Crystal; Space group; Method; Result
ordered PtSeTe₀.₂₅S₀.₇₅; P3m1, no. 156; PBE+D3(BJ); "cell volume 234.6 Å³; number of atoms in the cell 12; volume per atom 19.55 Å³"
ZnWO4; F-43m; GGA-PBE; "cell volume 635.0 Å³; number of formula units Z 4"
Y₃PtO; Cmcm, no. 63; r²SCAN; "cell volume 414.0 Å³; number of formula units Z 4; volume per atom 20.70 Å³"
platinum(II) bromide; Pnnm, no. 58; r²SCAN; "cell volume 173.0 Å³; number of formula units Z 2"
BaAuAl₃; Cmcm, no. 63; r²SCAN; "cell volume 457.0 Å³; number of atoms in the cell 20"
Zn₄Si₂O₇(OH)₂·H₂O; Imm2, no. 44; r2SCAN+rVV10; cell volume (40 atoms) 454.4 Å³
NaTaO3; Cmmm; GGA-PBEsol; "cell volume 256.2 Å³; number of atoms in the cell 20"
ordered InP₀.₅As₀.₅; P-4m2, no. 115; PBE+D3; "cell volume (4 atoms) 109.5 Å³; volume per atom 27.37 Å³"